DFT results

Compound	Symmetry	Functional	Result
Nb$_{3}$VSe$_{10}$	Pm	rev-vdW-DF2	cell volume V 359.9 Å³; number of atoms in the cell 14
magnesia	R$\bar{3}$m	r²SCAN	cell volume V (hexagonal axes, Z = 21) 391.9 Å³